Computed values

Calculations on Rb4Ir4Pt4Ge3SiAs4 (P4mm) with r²SCAN yield a volume of the conventional unit cell of 465.6 Å³ and a number of atoms in the cell of 20.
Calculations on Al6 Ba2 In1 Mg1 (C222) with PET-OMat-S (machine-learned potential) yield a volume of the conventional unit cell of 506.5 Å³ and a number of formula units Z of 2.
Calculations on O1 Pr1 Sb1 Zn1 (P4/nmm) with DFT-LDA yield a volume of the conventional unit cell (8 atoms) of 152.3 Å³.
With rVV10, we obtain for Al1 B2 Ga2 N5 (Imm2) a volume of the conventional unit cell (20 atoms) of 182.2 Å³ and a volume per atom of 9.110 Å³.
With HSE, we obtain for Al1 Co1 Ni1 (P3m1) (remark: doubtful: the cell isn't fully relaxed) a volume of the conventional unit cell of 77.54 Å³ and a number of atoms in the cell of 6.
With PET-OMat-S+D3(BJ) (machine-learned potential), we obtain for Al5 Ga2 P7 (R3m) a volume of the conventional unit cell (hexagonal axes, Z = 3) of 849.8 Å³ and a volume per atom of 20.23 Å³.
Calculations on Nb5 Ni1 (P4/mmm) with HSE yield a volume of the conventional unit cell (6 atoms) of 99.77 Å³.
Calculations on delta′-Ti2N (I41/amd) with GGA-PBE yield a volume of the conventional unit cell of 152.6 Å³ and a number of formula units Z of 4.
Calculations on Al1 N4 Sc2 Y1 (Cmm2) with HSE yield a volume of the conventional unit cell (48 atoms) of 559.2 Å³.
Calculations on InGaAl2N4 (P1) with GGA-PBE yield a volume of the conventional unit cell (16 atoms) of 193.7 Å³.
Calculations on Cu1 Sb3 Sn2 (Cc) with r2SCAN+rVV10 yield a volume of the conventional unit cell (Z = 4) of 749.8 Å³ and a volume per atom of 31.24 Å³.
With GGA-PBEsol, we obtain for Cu1 Hf1 Ti1 (I4mm) a volume of the conventional unit cell of 98.66 Å³ and a number of atoms in the cell of 6.